Calculated properties

YAg₂CuF₈ (space group #2) by r²SCAN => K_0 76 GPa